Simulation summary

HSE06 hybrid DFT gives orthorhombic Ga2AlAs3 in No. 36 a cell volume of 548.2 Å³ and a number of formula units Z of 4.
r2SCAN meta-GGA predicts that MnNi6Ir in Fm-3m has a cell volume (Z = 4) of 366.4 Å³.
MACE-MPA-0 (machine-learned potential) gives Mg3PtGa3Ge2 in P-62m a cell volume (9 atoms) of 164.1 Å³ and a volume per atom of 18.24 Å³.
DFT (PBEsol) predicts that tetragonal La2GaO2 in No. 139 has a cell volume of 216.5 Å³ and a number of atoms in the cell of 10.
r2SCAN meta-GGA gives trigonal In6NP2As3 in No. 156 a cell volume (Z = 1) of 303.6 Å³.
MS2 predicts that cubic CoS2 in No. 205 has a cell volume (Z = 4) of 169.6 Å³.
r2SCAN meta-GGA gives tetragonal NaGaSi in No. 129 a cell volume (6 atoms) of 123.8 Å³.
PET-MAD-S 1.6+D3(BJ) (machine-learned potential) predicts that InAlAsBi in Pmm2 has a cell volume (4 atoms) of 118.2 Å³.
DFT-LDA predicts that CaGe2 in P-3m1 has a cell volume of 65.26 Å³, a number of formula units Z of 1 and a volume per atom of 21.75 Å³.
HSE06 hybrid DFT gives AgCu4 in I4/m a cell volume of 131.9 Å³ and a number of atoms in the cell of 10.
DFT (PBEsol) gives orthorhombic BeCd3Te4 in No. 25 a cell volume of 245.6 Å³, a number of atoms in the cell of 8 and a volume per atom of 30.70 Å³.
DFT (PBEsol) gives B2 ScAg in No. 221 a cell volume (2 atoms) of 38.71 Å³.